First-principles data

Compound & Symmetry & System & Theory & Surface energy γ [J/m^2] & observed \\
\hline
A-type Y2O3 & P-3m1 & (01-11) surface & r2SCAN & 1.04 & Y2O3 (cubic, Ia-3): mean surface energy 1.66 J/m² (surface enthalpy) \\
SrCuSbOSe₂ & P2₁/m, No. 11 & (111̄) face & r2SCAN+rVV10 & 0.56 & - \\